First-principles data

When Tb2ZnS4 in Pnma, no. 62 is calculated with r2SCAN, the Eb (hydrogenic donor) is 74.74 meV, the aB* of a hydrogen-like donor is 7.1 Å and the ε_static (point-charge screening) is 13.8.